Computed values

1. MnRu<sub>5</sub>Si<sub>4</sub> in P4/mmm: DFT (r2SCAN) (remark: not the ground state) average volume per atom 12.6 Å3/atom